alpha-MnMoO4 [C2/m, #12], double counting: following, bands: r2scan, kelvin: 600 | r2SCAN+DMFT at 600 K, paramagnetic | gap of the paramagnet by DMFT: 2.48 eV | paramagnet's largest lasting local moment along one axis by DMFT: 4.80 μB | largest instantaneous local moment along one axis by DMFT: 4.82 μB